Simulation summary

Task: estimate the r2SCAN result for HfTi5Sn3 (P63/mcm).
Answer: electronic DOS at the Fermi energy 0.10 per eV per atom

Q: What does HISS give for the In2MnTeO8(010) surface (Cmmm, No. 65) (10.4 Å film)?
A: The maximum spin magnetic moment on a single atom is 2.936 μB.

Task: estimate the HSE12s result for Ti6PtAl (Pm-3, No. 200).
Answer: lowest zone-centre optic mode frequency (negative when imaginary) 125.2 cm-1

Q: What does r2SCAN give for a neutral v_O center in RbMnO2 (P-1, No. 2)?
A: The change in total cell magnetization due to one vacancy is 0.00 μB.